Computed values

MnSbF2 in #166 | r²SCAN+U+rVV10 (remark: elastically unstable) | elastic constant C11: 94.6 GPa | elastic constant C12: 55.9 GPa | elastic constant C13: 9.5 GPa | elastic constant C33: 23.0 GPa | elastic constant C44: -1.5 GPa | elastic constant C14: 0.1 GPa
BaAu2P in #119 | r²SCAN+rVV10 | elastic constant C11: 155 GPa | elastic constant C12: 35.6 GPa | elastic constant C13: 43.0 GPa | elastic constant C33: 131 GPa | elastic constant C44: 24.1 GPa | elastic constant C66: 20.5 GPa
SrMg5P4 in #164 | DFT (r2SCAN) | elastic constant C11: 116 GPa | elastic constant C12: 50.1 GPa | elastic constant C13: 29.7 GPa | elastic constant C33: 110 GPa | elastic constant C44: 37.7 GPa | elastic constant C14: -12.0 GPa
MnAl2Se2S2 in C2 | DFT (r2SCAN) | elastic constant C44: 34.2 GPa | elastic constant C55: 16.2 GPa | elastic constant C66: 33.9 GPa | elastic constant C15: -2.5 GPa | elastic constant C25: -0.4 GPa | elastic constant C35: 2.1 GPa
Cu3Zn4Al in #12 | DFT (r2SCAN) | elastic constant C11: 220 GPa | elastic constant C12: 95.7 GPa | elastic constant C13: 66.5 GPa | elastic constant C22: 139 GPa | elastic constant C23: 142 GPa | elastic constant C33: 151 GPa
CoNbTe2 in #14 | r²SCAN+rVV10 | elastic constant C46: -9.3 GPa
K2MnU3O11 in R-3c | r²SCAN+U | elastic constant C11: 204 GPa | elastic constant C12: 120 GPa | elastic constant C13: 52.0 GPa | elastic constant C33: 128 GPa | elastic constant C44: 42.3 GPa | elastic constant C14: -1.1 GPa
Nb4Mo3Rh in #47 | DFT (r2SCAN) | elastic constant C44: 135 GPa | elastic constant C55: 58.9 GPa | elastic constant C66: 68.5 GPa